Calculated properties

With r²SCAN, we obtain for Ag₄Ca₃Sr₂ in No. 14 an electrons per atom (filled shells, Ag 4d) of 9.9 and a band centre from the Fermi level (filled shells, Ag 4d) of -5.06 eV. Calculations on GaPd₁₄Sn in No. 123 with r²SCAN yield an electrons per atom (filled shells, Sn 5s) of 1.3, a band centre from the Fermi level (filled shells, Sn 5s) of -8.32 eV, an electrons per atom (filled shells, Sn 5p) of 2.4 and a band centre from the Fermi level (filled shells, Sn 5p) of -4.38 eV. Calculations on Ag₂InLa₃ in No. 164 with r²SCAN yield an electrons per atom (filled shells, La 5d) of 2.2, a band centre from the Fermi level (filled shells, La 5d) of -1.73 eV, an electrons per atom (filled shells, La 4f) of 0.1, a band centre from the Fermi level (filled shells, La 4f) of -1.31 eV, an electrons per atom (filled shells, Ag 4d) of 9.7 and a band centre from the Fermi level (filled shells, Ag 4d) of -4.96 eV. Calculations on CaI₂N₂Sr₃ in No. 8 with r²SCAN+rVV10 yield an electrons per atom (filled shells, N 2p) of 4.9, a band centre from the valence band top (filled shells, N 2p) of -0.36 eV, an electrons per atom (filled shells, I 5p) of 5.7 and a band centre from the valence band top (filled shells, I 5p) of -3.25 eV. Calculations on CaCu₈Sn₃ in No. 156 with r²SCAN yield an electrons per atom (filled shells, Cu 3d) of 9.8, a band centre from the Fermi level (filled shells, Cu 3d) of -3.25 eV, an electrons per atom (filled shells, Sn 5s) of 1.6, a band centre from the Fermi level (filled shells, Sn 5s) of -7.31 eV, an electrons per atom (filled shells, Sn 5p) of 3.1 and a band centre from the Fermi level (filled shells, Sn 5p) of -3.85 eV. Calculations on La2Si2O7 in P21/c with r²SCAN yield an electrons per atom (filled shells, La 5d) of 1.1, a band centre from the valence band top (filled shells, La 5d) of -2.51 eV, an electrons per atom (filled shells, La 4f) of 0.2, a band centre from the valence band top (filled shells, La 4f) of -1.48 eV, an electrons per atom (filled shells, Si 3p) of 0.9 and a band centre from the valence band top (filled shells, Si 3p) of -3.65 eV. Calculations on AcAlO₆Os in No. 149 with r²SCAN yield an electrons per atom (filled shells, Al 3p) of 0.6, a band centre from the valence band top (filled shells, Al 3p) of -5.06 eV, an electrons per atom (filled shells, Ac 6d) of 0.9, a band centre from the valence band top (filled shells, Ac 6d) of -4.15 eV, an electrons per atom (filled shells, Ac 5f) of 0.4 and a band centre from the valence band top (filled shells, Ac 5f) of -3.56 eV. With r²SCAN, we obtain for CuCd2GaS4 in Cm an electrons per atom (filled shells, Cu 3d) of 9.8, a band centre from the valence band top (filled shells, Cu 3d) of -1.48 eV, an electrons per atom (filled shells, Cd 4d) of 10, a band centre from the valence band top (filled shells, Cd 4d) of -8.82 eV, an electrons per atom (filled shells, Ga 4s) of 1.0 and a band centre from the valence band top (filled shells, Ga 4s) of -8.55 eV. Calculations on K3LiPa2Se6 in C2/m with r²SCAN+rVV10 yield an electrons per atom (filled shells, K 3p) of 6.0, a band centre from the valence band top (filled shells, K 3p) of -14.59 eV, an electrons per atom (filled shells, Pa 6d) of 2.4, an electrons per atom (filled shells, Pa 5f) of 1.8, a band centre from the valence band top (filled shells, Pa 5f) of -0.99 eV and an electrons per atom (filled shells, Se 4p) of 4.7. With r²SCAN+U, we obtain for MnO₈V₃ in No. 5 an electrons per atom (filled shells, Mn 3d) of 5.1, a band centre from the valence band top (filled shells, Mn 3d) of -2.97 eV, an electrons per atom (filled shells, V 3d) of 2.9, a band centre from the valence band top (filled shells, V 3d) of -5.02 eV, an electrons per atom (filled shells, O 2p) of 4.8 and a band centre from the valence band top (filled shells, O 2p) of -4.34 eV. Calculations on FeNaO₄Pb in No. 26 with r²SCAN+U yield an electrons per atom (filled shells, Pb 6s) of 0.9, a band centre from the valence band top (filled shells, Pb 6s) of -7.38 eV, an electrons per atom (filled shells, Pb 6p) of 0.9, a band centre from the valence band top (filled shells, Pb 6p) of -3.75 eV, an electrons per atom (filled shells, Fe 3d) of 5.6 and a band centre from the valence band top (filled shells, Fe 3d) of -5.73 eV. Calculations on Ga₉Sc₂Zn in No. 123 with r²SCAN yield an electrons per atom (filled shells, Ga 4p) of 2.1 and a band centre from the Fermi level (filled shells, Ga 4p) of -4.15 eV. With r²SCAN, we obtain for AuLaO₃ in No. 11 an electrons per atom (filled shells, O 2p) of 4.8 and a band centre from the valence band top (filled shells, O 2p) of -2.59 eV. With r²SCAN+rVV10, we obtain for AuBr₆Os in No. 12 an electrons per atom (filled shells, Au 5d) of 9.4, a band centre from the valence band top (filled shells, Au 5d) of -3.60 eV, an electrons per atom (filled shells, Os 5d) of 6.3, a band centre from the valence band top (filled shells, Os 5d) of -3.01 eV, an electrons per atom (filled shells, Br 4p) of 5.2 and a band centre from the valence band top (filled shells, Br 4p) of -2.92 eV. Calculations on K₄O₁₂PaU₃ in No. 229 with r²SCAN+U yield an electrons per atom (filled shells, K 3p) of 6.0, a band centre from the valence band top (filled shells, K 3p) of -12.91 eV, an electrons per atom (filled shells, Pa 6d) of 1.6, a band centre from the valence band top (filled shells, Pa 6d) of -3.79 eV, an electrons per atom (filled shells, Pa 5f) of 1.5 and a band centre from the valence band top (filled shells, Pa 5f) of -2.64 eV. With r²SCAN, we obtain for AlCa₅ in No. 12 an electrons per atom (filled shells, Al 3p) of 3.4 and a band centre from the Fermi level (filled shells, Al 3p) of -1.28 eV. With r²SCAN, we obtain for Sr2CaSbO6 in C2/m an electrons per atom (filled shells, Sb 5s) of 0.6, a band centre from the Fermi level (filled shells, Sb 5s) of -6.90 eV, an electrons per atom (filled shells, Sb 5p) of 1.0, a band centre from the Fermi level (filled shells, Sb 5p) of -3.77 eV, an electrons per atom (filled shells, O 2p) of 5.2 and a band centre from the Fermi level (filled shells, O 2p) of -1.58 eV. With r²SCAN, we obtain for AlKO₈S₂ in No. 12 an electrons per atom (filled shells, K 3p) of 6.0, a band centre from the valence band top (filled shells, K 3p) of -10.68 eV, an electrons per atom (filled shells, Al 3p) of 0.8, a band centre from the valence band top (filled shells, Al 3p) of -7.06 eV, an electrons per atom (filled shells, S 3p) of 1.2 and a band centre from the valence band top (filled shells, S 3p) of -6.43 eV. With r²SCAN, we obtain for AsPd₈Sb₂ in No. 12 an electrons per atom (filled shells, As 4s) of 1.6, a band centre from the Fermi level (filled shells, As 4s) of -12.31 eV, an electrons per atom (filled shells, As 4p) of 3.5 and a band centre from the Fermi level (filled shells, As 4p) of -4.94 eV. With r²SCAN+U, we obtain for Cs3PbCo2F9 in P-3m1 an electrons per atom (filled shells, Co 3d) of 7.1, a band centre from the valence band top (filled shells, Co 3d) of -2.14 eV, an electrons per atom (filled shells, F 2p) of 5.7 and a band centre from the valence band top (filled shells, F 2p) of -3.07 eV. Calculations on AuCaMgZn in No. 216 with r²SCAN yield an electrons per atom (filled shells, Au 5d) of 9.8, a band centre from the Fermi level (filled shells, Au 5d) of -4.70 eV, an electrons per atom (filled shells, Zn 3d) of 10 and a band centre from the Fermi level (filled shells, Zn 3d) of -7.47 eV. With r²SCAN+rVV10, we obtain for Au₂BiNa₄Sb in No. 38 an electrons per atom (filled shells, Sb 5s) of 1.7, a band centre from the valence band top (filled shells, Sb 5s) of -8.89 eV, an electrons per atom (filled shells, Sb 5p) of 4.3 and a band centre from the valence band top (filled shells, Sb 5p) of -1.91 eV. Calculations on BaFePuO6 in P-31c with r²SCAN+U yield an electrons per atom (filled shells, Pu 5f) of 4.7, a band centre from the valence band top (filled shells, Pu 5f) of -2.17 eV, an electrons per atom (filled shells, O 2p) of 4.7 and a band centre from the valence band top (filled shells, O 2p) of -2.44 eV. Calculations on pyrite-type MnTe₂ with r²SCAN+rVV10 yield an electrons per atom (filled shells, Mn 3d) of 5.4, a band centre from the Fermi level (filled shells, Mn 3d) of -3.91 eV, an electrons per atom (filled shells, Te 5s) of 1.9, a band centre from the Fermi level (filled shells, Te 5s) of -12.07 eV, an electrons per atom (filled shells, Te 5p) of 4.5 and a band centre from the Fermi level (filled shells, Te 5p) of -3.73 eV. Calculations on InLa₂Ru in No. 38 with r²SCAN yield an electrons per atom (filled shells, In 5s) of 1.2, a band centre from the Fermi level (filled shells, In 5s) of -5.61 eV, an electrons per atom (filled shells, In 5p) of 2.1 and a band centre from the Fermi level (filled shells, In 5p) of -1.67 eV. With r²SCAN+U, we obtain for FeTe2O5 in Pna21 an electrons per atom (filled shells, Fe 3d) of 6.1, a band centre from the valence band top (filled shells, Fe 3d) of -3.35 eV, an electrons per atom (filled shells, Te 5s) of 1.4, a band centre from the valence band top (filled shells, Te 5s) of -9.56 eV, an electrons per atom (filled shells, Te 5p) of 1.9 and a band centre from the valence band top (filled shells, Te 5p) of -5.77 eV. With r²SCAN, we obtain for AlCu₄ScTiZn in No. 123 an electrons per atom (filled shells, Sc 3d) of 2.2, a band centre from the Fermi level (filled shells, Sc 3d) of -2.25 eV, an electrons per atom (filled shells, Ti 3d) of 3.2, a band centre from the Fermi level (filled shells, Ti 3d) of -1.88 eV, an electrons per atom (filled shells, Cu 3d) of 9.7 and a band centre from the Fermi level (filled shells, Cu 3d) of -3.46 eV. With r²SCAN, we obtain for LaRu2As2 in I4/mmm an electrons per atom (filled shells, As 4s) of 1.5, a band centre from the Fermi level (filled shells, As 4s) of -12.18 eV, an electrons per atom (filled shells, As 4p) of 3.4 and a band centre from the Fermi level (filled shells, As 4p) of -4.60 eV. Calculations on CLa₃Pd in No. 12 with r²SCAN yield an electrons per atom (filled shells, La 5d) of 2.1, a band centre from the Fermi level (filled shells, La 5d) of -1.78 eV, an electrons per atom (filled shells, La 4f) of 0.2, a band centre from the Fermi level (filled shells, La 4f) of -1.74 eV, an electrons per atom (filled shells, Pd 4d) of 9.2 and a band centre from the Fermi level (filled shells, Pd 4d) of -3.30 eV. With r²SCAN+U, we obtain for Ba₂CoO₅Y in No. 4 an electrons per atom (filled shells, O 2p) of 5.2 and a band centre from the valence band top (filled shells, O 2p) of -1.49 eV. With r²SCAN, we obtain for AsSc₅Sn₂ in No. 140 an electrons per atom (filled shells, As 4s) of 1.7, a band centre from the Fermi level (filled shells, As 4s) of -11.30 eV, an electrons per atom (filled shells, As 4p) of 4.1 and a band centre from the Fermi level (filled shells, As 4p) of -3.35 eV. Calculations on Ge₂La₆S₁₄Zn in No. 143 with r²SCAN yield an electrons per atom (filled shells, La 5d) of 1.7, an electrons per atom (filled shells, La 4f) of 0.2, a band centre from the valence band top (filled shells, La 4f) of -1.35 eV, an electrons per atom (filled shells, Zn 3d) of 10, a band centre from the valence band top (filled shells, Zn 3d) of -6.04 eV and an electrons per atom (filled shells, Ge 4s) of 1.2.